Computed values

crystal; symmetry; theory; total energy with respect to the I4/mmm-ordered phase [meV/atom]
Ir3CuZn4; Cmmm, no. 65; SevenNet-0 (machine-learned potential); 2.110